Simulation summary

[r²SCAN] MnB3 (P-6m2): unit cell volume (Z = 1) = 29.32 Å³
[r²SCAN] TaNbSi₂N₆ (P2₁/c): unit cell volume = 946.4 Å³, number of formula units Z = 8
[r²SCAN] LaCoIr₂Ga₄ (R3̄m): unit cell volume (hexagonal axes) = 407.5 Å³, number of formula units Z = 3, volume per atom = 16.98 Å³
[PW91] InAlN₂ (P3m1): unit cell volume = 53.52 Å³, number of formula units Z = 1